Task: estimate the MACE-MPA-0+D3(BJ) (machine-learned potential) result for a 2D sheet of monoclinic uranyl metaborate in C2 (2-layer).
Answer: cleaving energy 0.40 J/m^2

Task: estimate the r2SCAN+D3(BJ) result for a 2D sheet of tetragonal ytterbium oxybromide in P4/nmm (number of layers: 1).
Answer: cleaving energy 0.31 J/m^2

Task: estimate the r2SCAN+D3(BJ) result for a 2D sheet of rhombohedral Sn3TeSe8 in R-3m (number of layers: 1).
Answer: cleaving energy 0.29 J/m^2

Task: estimate the rVV10 result for a 2D sheet of trigonal Mn2Ga2Se5 in P-3m1 (number of layers: 1) (remark: not the ground state).
Answer: cleaving energy 0.35 J/m^2

Q: What does HSE06+D3 give for a sheet of LaHCl2 in R3m (3 layers)?
A: The cleaving energy is 0.17 J/m^2.

Q: What does DFT-LDA give for a 2D sheet of β-indium monoselenide (2-layer)?
A: The cleaving energy is 0.16 J/m^2.

Task: estimate the vdW-DF-C09 result for a 2D sheet of rhombohedral ScHCl in R-3m (2-layer).
Answer: cleaving energy 0.34 J/m^2

Task: estimate the r2SCAN+D3(BJ) result for a 2D sheet of monoclinic PbMn2I6 in C2/m (2-layer).
Answer: cleaving energy 0.19 J/m^2

Task: estimate the rVV10 result for a 2D sheet of monoclinic ScHf3Te8 in C2/m (number of layers: 1).
Answer: cleaving energy 0.39 J/m^2

Q: What does r2SCAN+D3(BJ) give for a 2D sheet of monoclinic SnGeS2Se2 in Cm (4-layer)?
A: The cleaving energy is 0.33 J/m^2.

Q: What does r2SCAN+D3(BJ) give for a 2D sheet of monoclinic Hf2SeTe3 in Pm (number of layers: 1)?
A: The cleaving energy is 0.33 J/m^2.

Q: What does r2SCAN+D3(BJ) give for a 2D sheet of rhombohedral ZrSn2Se6 in R-3 (3-layer)?
A: The cleaving energy is 0.32 J/m^2.

Q: What does PET-MAD-S 1.6+D3(BJ) (machine-learned potential) give for a 2D sheet of monoclinic ZrPtSe4 in C2/m (2-layer)?
A: The cleaving energy is 0.37 J/m^2.

Q: What does DFT-LDA give for a 2D sheet of hexagonal germanium monosulfide in P6_3mc (number of layers: 1)?
A: The cleaving energy is 0.35 J/m^2.

Q: What does rVV10 give for a sheet of TiSn4S9Se in Cm (1 layer)?
A: The cleaving energy is 0.35 J/m^2.

Task: estimate the r2SCAN+rVV10 result for a 2D sheet of rhombohedral RhMn3Te8 in R-3m (2-layer).
Answer: cleaving energy 0.41 J/m^2